NaInSTe (space group Cc) / DFT-PBEsol / minimum optical phonon frequency ω_min at the Γ point (imaginary modes negative): 36.01 cm⁻¹ / mean electronic dielectric constant ε∞: 5.750 / n∞ (orientational average): 2.398
GaAlB2As4 (space group Amm2) / hybrid DFT (HSE06) / minimum optical phonon frequency ω_min at the Γ point (imaginary modes negative): 82.65 cm⁻¹
1T-tantalum ditelluride (space group P-3m1) / rVV10 / minimum optical phonon frequency ω_min at the Γ point (imaginary modes negative): 106.9 cm⁻¹
Cu2SnTe3 (space group Imm2) / DFT (r2SCAN) / minimum optical phonon frequency ω_min at the Γ point (imaginary modes negative): 47.75 cm⁻¹ / average lattice thermal conductivity at 300 K: 7.607 W/mK / lattice thermal conductivity (κxx + κyy + κzz)/3 at 300 K with one isotope per element: 7.759 W/mK; vs measured: Cu2SnTe3 (phase not stated): thermal conductivity = 14.4 W/(m K) (sample with excess Te)